Computed values

## ZrTa2Ir2Ga2 in R-3m
r2SCAN results
D(EF) with spin-orbit interaction: 0.18 per eV per atom

## OsScGe2 in Pbam
r2SCAN results
D(EF) with spin-orbit interaction: 0.36 per eV per atom

## TiNp2Tl2Se6 in C2/m
r2SCAN+rVV10 results
D(EF) with spin-orbit interaction: 0.14 per eV per atom

## AlGa3Hf2 in Cmmm
r2SCAN results
D(EF) with spin-orbit interaction: 0.30 per eV per atom

## Ga2Pt2Ca in I4/mmm
r2SCAN results
D(EF) with spin-orbit interaction: 0.31 per eV per atom

## Hf4Bi3 in I-43d
r2SCAN results
D(EF) with spin-orbit interaction: 0.73 per eV per atom

## RhIr2Zn5 in I4/mmm
r2SCAN results
D(EF) with spin-orbit interaction: 0.30 per eV per atom
cohesive energy including spin-orbit coupling: 3.48 eV per atom

## MgRhIrGa in F-43m
r2SCAN results
D(EF) with spin-orbit interaction: 0.26 per eV per atom

## AuNi4La2As3 in P-4m2
r2SCAN results
D(EF) with spin-orbit interaction: 0.48 per eV per atom

## Hf4SrS8 in C2/m
r2SCAN+rVV10 results
D(EF) with spin-orbit interaction: 0.33 per eV per atom

## Sr2AuGe in P21/m
r2SCAN results
D(EF) with spin-orbit interaction: 0.53 per eV per atom

## Ag3PtMg4 in P4/mmm
r2SCAN results
D(EF) with spin-orbit interaction: 0.29 per eV per atom

## MnAgTe4 in C2/m
r2SCAN+rVV10 results
D(EF) with spin-orbit interaction: 0.37 per eV per atom

## Sn3GaIr in C2/m
r2SCAN results
D(EF) with spin-orbit interaction: 0.32 per eV per atom

## AuNi2Ta2 in P4/mbm
r2SCAN results
D(EF) with spin-orbit interaction: 0.83 per eV per atom

## BaAuGa in P213
r2SCAN results
D(EF) with spin-orbit interaction: 0.23 per eV per atom

## GaNb4Sb2 in I4/mcm
r2SCAN results
D(EF) with spin-orbit interaction: 0.35 per eV per atom

## AuCu2Ni in P4/mmm
r2SCAN results
D(EF) with spin-orbit interaction: 0.36 per eV per atom

## TaBiTe2 in P1
r2SCAN+rVV10 results
D(EF) with spin-orbit interaction: 0.30 per eV per atom

## SnNbRu2 in I4/mmm
r2SCAN results
D(EF) with spin-orbit interaction: 0.42 per eV per atom

## SrIrCu in Imma
r2SCAN results
D(EF) with spin-orbit interaction: 0.55 per eV per atom

## Ir3Rh2Cr3 in Immm
r2SCAN results
D(EF) with spin-orbit interaction: 0.73 per eV per atom
cohesive energy including spin-orbit coupling: 5.22 eV per atom

## BiAuBa in I41md
r2SCAN+rVV10 results
D(EF) with spin-orbit interaction: 0.10 per eV per atom

## HgCe2Rb3S6 in C2/m
r2SCAN+rVV10 results
D(EF) with spin-orbit interaction: 0.90 per eV per atom

## monoclinic VTe2
r2SCAN+rVV10 results
D(EF) with spin-orbit interaction: 0.55 per eV per atom

## AlW5Ta6 in Immm
r2SCAN results
D(EF) with spin-orbit interaction: 0.64 per eV per atom
cohesive energy including spin-orbit coupling: 7.35 eV per atom

## AlAuNi in I4mm
r2SCAN results
D(EF) with spin-orbit interaction: 0.37 per eV per atom

## Pt4FeSr2Ge3 in P-4m2
r2SCAN results
D(EF) with spin-orbit interaction: 0.51 per eV per atom

## Pt3PdRh4 in C2/m
r2SCAN results
D(EF) with spin-orbit interaction: 1.65 per eV per atom

## InSc2Tl3Te6 in C2/m
r2SCAN+rVV10 results
D(EF) with spin-orbit interaction: 0.18 per eV per atom

## Pt2Ni in I4/mmm
r2SCAN results
D(EF) with spin-orbit interaction: 0.80 per eV per atom
cohesive energy including spin-orbit coupling: 5.06 eV per atom

## Al3W2Ti4C3 in C2/c
r2SCAN results
D(EF) with spin-orbit interaction: 0.32 per eV per atom
cohesive energy including spin-orbit coupling: 6.25 eV per atom